DFT results

Li2BeMo2Si3N8 (space group P63/mmc) was studied in r2SCAN+rVV10, quasi-harmonic to first order, where its mean linear thermal expansion at 300 K by r2SCAN equals 6.2 10⁻⁶/K, its mean linear thermal expansion from 300 to 1000 K by r2SCAN equals 8.2 10⁻⁶/K, its mean Grüneisen parameter at 300 K by r2SCAN equals 1.29 and its thermal pressure coefficient at 300 K by r2SCAN equals 3.49 MPa/K.
scheelite ZrGeO₄ was studied in r2SCAN, quasi-harmonic to first order, where its mean linear thermal expansion at 300 K by r2SCAN equals 4.8 10⁻⁶/K, its mean linear thermal expansion from 300 to 1000 K by r2SCAN equals 6.2 10⁻⁶/K, its mean Grüneisen parameter at 300 K by r2SCAN equals 1.13 and its thermal pressure coefficient at 300 K by r2SCAN equals 3.18 MPa/K.
Within r2SCAN, quasi-harmonic to first order, SnSc₂C MAX phase is found to have a mean linear thermal expansion at 300 K by r2SCAN of 10.2 10⁻⁶/K, a mean linear thermal expansion from 300 to 1000 K by r2SCAN of 11.17 10⁻⁶/K, a mean Grüneisen parameter at 300 K by r2SCAN of 1.53 and a thermal pressure coefficient at 300 K by r2SCAN of 3.00 MPa/K.